{"formula": "Gd2CF", "sg": "R-3m, No. 166", "xc": "r2SCAN meta-GGA", "remark": "the magnetic order is undecided", "total spin moment [μB/formula unit]": 14.55}
{"formula": "Ni2CuSi", "sg": "P4/mmm, No. 123", "xc": "r2SCAN meta-GGA", "total spin moment [μB/formula unit]": 0.00}
{"formula": "NiRhO(PO4)", "sg": "C2/c, No. 15", "xc": "r²SCAN+U", "total spin moment [μB/formula unit]": 0.00}
{"formula": "BiScO4", "sg": "I4_1md, No. 109", "xc": "r²SCAN+rVV10", "total spin moment [μB/formula unit]": 0.00}
{"formula": "CoAgAl2", "sg": "P4/mmm", "xc": "DFT (PBEsol)", "remark": "other calculations of this phase find no net moment", "total spin moment [μB/formula unit]": 0.51}
{"formula": "Mn7Cu2Bi8", "sg": "P-3m1, No. 164", "xc": "r²SCAN+rVV10", "total spin moment [μB/formula unit]": 27.15}
{"formula": "EuMg2Sb2", "sg": "P-3m1, No. 164", "xc": "DFT (PBE)", "total spin moment [μB/formula unit]": 7.0}
{"formula": "C40 TaSi2", "xc": "r2SCAN meta-GGA", "total spin moment [μB/formula unit]": 0.00}
{"formula": "Cr3SnO8", "sg": "Pmmm, No. 47", "xc": "DFT-LDA", "remark": "another spin order may be lower", "total spin moment [μB/formula unit]": 6.0}
{"formula": "Co3Ag2Cu2", "sg": "I4mm, No. 107", "xc": "r2SCAN meta-GGA", "remark": "another spin order may be lower", "total spin moment [μB/formula unit]": 5.47}
{"formula": "Ti2WB4", "sg": "Imm2, No. 44", "xc": "r2SCAN meta-GGA", "total spin moment [μB/formula unit]": 0.00}
{"formula": "Ni4CuZn2", "sg": "Immm, No. 71", "xc": "r2SCAN meta-GGA", "total spin moment [μB/formula unit]": 1.66}
{"formula": "BaCdAs2O7", "sg": "P-1, No. 2", "xc": "r²SCAN+rVV10", "total spin moment [μB/formula unit]": 0.00}
{"formula": "Zr2SnSi3", "sg": "Cmcm, No. 63", "xc": "r2SCAN meta-GGA", "total spin moment [μB/formula unit]": 0.00}
{"formula": "BaLu2Te4", "sg": "Pnma, No. 62", "xc": "r²SCAN+rVV10", "total spin moment [μB/formula unit]": 0.00}
{"formula": "LiLa2MoO6", "sg": "P2_1/c, No. 14", "xc": "HSE06 hybrid DFT", "total spin moment [μB/formula unit]": 1.0}
{"formula": "Cs2RbVOF5", "sg": "I4mm", "xc": "SCAN+rVV10", "total spin moment [μB/formula unit]": 1.0}
{"formula": "Hg2ZnO3", "sg": "P2_1/c, No. 14", "xc": "r²SCAN+rVV10", "total spin moment [μB/formula unit]": 0.00}
{"formula": "Ge2AsO6", "sg": "P42/mnm", "xc": "r2SCAN meta-GGA", "total spin moment [μB/formula unit]": 0.00}
{"formula": "BaZn2O3", "sg": "Immm, No. 71", "xc": "HSEsol", "total spin moment [μB/formula unit]": 0.00}
{"formula": "Li2FeCoO4", "sg": "P2/m, No. 10", "xc": "HSE06 hybrid DFT", "remark": "other calculations of this phase find no net moment", "total spin moment [μB/formula unit]": 5.00}
{"formula": "Bi3SiS6", "sg": "P-1", "xc": "r²SCAN+rVV10", "total spin moment [μB/formula unit]": 0.00}
{"formula": "UW2B6", "sg": "R-3m, No. 166", "xc": "r2SCAN meta-GGA", "remark": "the magnetic order is undecided", "total spin moment [μB/formula unit]": 1.05}
{"formula": "Bi2Fe4O9", "sg": "Pbam", "xc": "vdW-DF-cx", "remark": "in its own antiferromagnetic order", "total spin moment [μB/formula unit]": 0.00}
{"formula": "Cd3Ta2O8", "sg": "C2/c, No. 15", "xc": "r2SCAN meta-GGA", "total spin moment [μB/formula unit]": 0.00}
{"formula": "BaNi2P2O8", "sg": "R-3, No. 148", "xc": "r2SCAN meta-GGA", "remark": "other calculations of this phase find no net moment", "total spin moment [μB/formula unit]": 4.00}
{"formula": "BiCuS", "sg": "Pnma, No. 62", "xc": "r2SCAN meta-GGA", "total spin moment [μB/formula unit]": 0.00}
{"formula": "Co2Ag5Al", "sg": "P4mm, No. 99", "xc": "BEEF-vdW", "remark": "another spin order may be lower", "total spin moment [μB/formula unit]": 1.72}
{"formula": "Sr3Ru4O12", "sg": "I4/mmm, No. 139", "xc": "r2SCAN meta-GGA", "total spin moment [μB/formula unit]": 10.00}
{"formula": "FeRh2Cd", "sg": "Fm-3m", "xc": "r2SCAN meta-GGA", "total spin moment [μB/formula unit]": 4.6}
{"formula": "Ca2AsI", "sg": "Fd-3m, No. 227", "xc": "HSE06 hybrid DFT", "total spin moment [μB/formula unit]": 0.00}
{"formula": "BiZn2VO6", "sg": "P-1, No. 2", "xc": "r2SCAN meta-GGA", "total spin moment [μB/formula unit]": 0.00}